Calculated properties

V₄CaO₉ (space group P4/n, no. 85), V 2p3/2 photoelectron line by r2SCAN+U → binding energy with respect to the top of the valence band 516.81 eV
orthorhombic inverse perovskite Ca₃SiO (space group Pnma, no. 62), O 1s photoelectron line by HSE06 → binding energy with respect to the top of the valence band 529.63 eV